When wurtzstannite CZTS is calculated with DFT-r2SCAN, the average static dielectric constant is 11.1, the mean polar optical phonon energy is 36 meV and the mean phonon energy is 24 meV.
When orthorhombic MgB$_{4}$ (magnesium tetraboride) in Pnma, no. 62 is calculated with DFT-r2SCAN, the average static dielectric constant is 22.1, the mean polar optical phonon energy is 34 meV and the mean phonon energy is 74 meV.